DFT results

With WC, we obtain for Pt3Co [P4/mmm] a unit cell volume (Z = 1) of 56.58 Å³.
Calculations on GaPtTa [F-43m] with LDA yield a conventional cell volume (12 atoms) of 209.9 Å³.
Calculations on BeCo2USi [P4/nmm] with r2SCAN yield a unit-cell volume of 135.7 Å³ and a number of atoms in the cell of 10.
With PBEsol, we obtain for Ga6Pd2Ni2Ca [Amm2] a cell volume V of 342.2 Å³ and a number of formula units Z of 2.